DFT results

| Compound | Space group | Theory | Remark | Result |
|---|---|---|---|---|
| Cd2TeSe | P-4m2 | SevenNet-0 (machine-learned potential) | - | cell volume 132.2 Å³; number of formula units Z 1; volume per atom 33.06 Å³ |
| orthorhombic Ag₅La₃ | No. 43 | r²SCAN | - | cell volume 1648 Å³; number of formula units Z 8 |
| monoclinic C₆FeKLi₃O₁₂ | No. 15 | r2SCAN+U | - | cell volume 1127 Å³; number of atoms in the cell 92; volume per atom 12.25 Å³ |
| Ni4ZnSn | C2/m | r²SCAN | - | cell volume (12 atoms) 148.1 Å³; volume per atom 12.34 Å³ |
| spinel Lu₂MnSe₄ | - | r²SCAN | - | cell volume (56 atoms) 1483 Å³ |
| cubic CoW | No. 221 | HSE06 | not the ground state | cell volume 27.12 Å³; number of atoms in the cell 2 |
| ThCr2Si2-type Pd₂Sb₂Sr | No. 139 | PBE | - | cell volume 246.5 Å³; number of formula units Z 2 |
| monoclinic C₂I₂LaY | No. 8 | PBE+D3(BJ) | - | cell volume 308.6 Å³; number of formula units Z 2 |
| orthorhombic BiHf₄Ni₄Sb₃ | No. 42 | rVV10 | - | cell volume (48 atoms) 1050 Å³ |
| monoclinic CdNa₆Sn₂ | No. 12 | PBEsol | - | cell volume (18 atoms) 512.1 Å³ |
| hexagonal As₃Ga₂In | No. 186 | PBEsol | - | cell volume 296.5 Å³; number of atoms in the cell 12; volume per atom 24.71 Å³ |
| Rb2CsKAg4S4 | C2/m | SCAN+rVV10 | - | cell volume 638.9 Å³; number of atoms in the cell 24 |
| 1T-Li₂NiO₂ | - | HSE06 | - | cell volume 41.35 Å³; number of atoms in the cell 5 |
| triclinic Cl₁₂Fe₁₂HgO₁₃ | No. 2 | r2SCAN+U+rVV10 | - | cell volume (76 atoms) 1423 Å³; volume per atom 18.72 Å³ |
| cubic H₆MgSr₂ | No. 225 | r2SCANh | - | cell volume (36 atoms) 451.4 Å³ |
| rhombohedral In₄O₉Sr₃ | No. 155 | r²SCAN | - | cell volume (hexagonal axes) 703.7 Å³; number of formula units Z 3 |
| monoclinic O₁₆SrZn₁₅ | No. 8 | B3LYP | - | cell volume (64 atoms) 813.4 Å³ |
| orthorhombic C₃CrN₃Ta₅ | No. 44 | PBEsol | - | cell volume (24 atoms) 270.0 Å³ |
| cubic Ca₂Fe₂O₇ | No. 227 | r2SCAN+U | - | cell volume (88 atoms) 978.6 Å³; volume per atom 11.12 Å³ |
| bct elemental tin | No. 139 | r²SCAN | - | cell volume 54.48 Å³; number of atoms in the cell 2; volume per atom 27.24 Å³ |
| Zr3PdC | Cmcm | HSE06 | - | cell volume 351.8 Å³; number of atoms in the cell 20 |
| trigonal MoNb₄V | No. 164 | optB86b-vdW | - | cell volume (6 atoms) 99.60 Å³ |
| hexagonal niobium(IV) selenide (NbSe₂) | No. 194 | rev-vdW-DF2 | - | cell volume (6 atoms) 145.6 Å³ |
| orthorhombic Hf₃NNi | No. 63 | BEEF-vdW | - | cell volume 313.8 Å³; number of formula units Z 4 |